Calculated properties

Calculations on Zr$_{5}$Ru$_{19}$P$_{12}$ in P$\bar{6}$2m, hexagonal with DFT-r2SCAN yield a nearest neighbours (Ru–P) of 2.23 Å and a nearest neighbours (Zr–P) of 2.91 Å. Calculations on Pr$_{5}$Mg$_{41}$ in I4/m, tetragonal with DFT-r2SCAN yield a nearest neighbours (Mg–Mg) of 2.87 Å and a nearest neighbours (Pr–Mg) of 3.41 Å. With DFT-r2SCAN, we obtain for Y$_{2}$Sc$_{2}$Ge$_{2}$N in I4/mmm, tetragonal a nearest neighbours (Sc–N) of 2.15 Å, a nearest neighbours (Y–N) of 2.55 Å and a nearest neighbours (Sc–Ge) of 2.95 Å. Calculations on Hf2ON2 in P1 with DFT-r2SCAN yield a nearest neighbours (Hf–N) of 2.07 Å and a nearest neighbours (Hf–O) of 2.11 Å. With r2SCAN+rVV10, we obtain for NaCeSe$_{2}$ in R$\bar{3}$m, rhombohedral a nearest neighbours (Ce–Se) of 2.98 Å and a nearest neighbours (Na–Se) of 3.05 Å. With DFT-r2SCAN, we obtain for Cr23C6-type Fe$_{23}$B$_{6}$ a nearest neighbours (Fe–B) of 2.11 Å and a nearest neighbours (Fe–Fe) of 2.36 Å. Calculations on Ni$_{4}$(PO$_{4}$)$_{3}$ in I$\bar{4}$2d, tetragonal with r2SCAN+U yield a nearest neighbours (P–O) of 1.53 Å and a nearest neighbours (Ni–O) of 1.99 Å. With DFT-r2SCAN, we obtain for AgMn(SeO4)2 in C2/m a nearest neighbours (Se–O) of 1.61 Å, a nearest neighbours (Mn–O) of 1.87 Å and a nearest neighbours (Ag–O) of 2.39 Å. With r2SCAN+rVV10, we obtain for Rb4LaAc3S8 in R-3m a nearest neighbours (La–S) of 2.94 Å, a nearest neighbours (Ac–S) of 3.00 Å and a nearest neighbours (Rb–S) of 3.38 Å. With DFT-r2SCAN, we obtain for RbNa(O$_{2}$)$_{2}$ in P$\bar{1}$, triclinic a nearest neighbours (O–O) of 1.33 Å, a nearest neighbours (Na–O) of 2.37 Å and a nearest neighbours (Rb–O) of 2.79 Å. With r2SCAN+U, we obtain for Mg6NiCoO8 in P4/mmm a nearest neighbours (Ni–O) of 2.08 Å, a nearest neighbours (Mg–O) of 2.09 Å and a nearest neighbours (Co–O) of 2.10 Å. With r2SCAN+U, we obtain for LiCuNiF$_{6}$ in P4$_{2}$nm, tetragonal a nearest neighbours (Cu–F) of 1.90 Å, a nearest neighbours (Ni–F) of 1.98 Å and a nearest neighbours (Li–F) of 1.99 Å. Calculations on WCrNi14 in P4/mmm with DFT-r2SCAN yield a nearest neighbours (Ni–Ni) of 2.47 Å, a nearest neighbours (Cr–Ni) of 2.50 Å and a nearest neighbours (W–Ni) of 2.50 Å. Calculations on Ba$_{6}$RhAu$_{2}$O in P2$_{1}$/c, monoclinic with DFT-r2SCAN yield a nearest neighbours (Ba–O) of 2.76 Å, a nearest neighbours (Ba–Rh) of 3.00 Å and a nearest neighbours (Ba–Au) of 3.31 Å. Calculations on Ca3Mg2Cu2As4 in P-3m1 with DFT-r2SCAN yield a nearest neighbours (Cu–As) of 2.45 Å, a nearest neighbours (Mg–As) of 2.59 Å and a nearest neighbours (Ca–As) of 3.04 Å. Calculations on Ba$_{2}$Sc$_{2}$O$_{5}$ in Ima2, orthorhombic with DFT-r2SCAN yield a nearest neighbours (Sc–O) of 1.97 Å and a nearest neighbours (Ba–O) of 2.68 Å.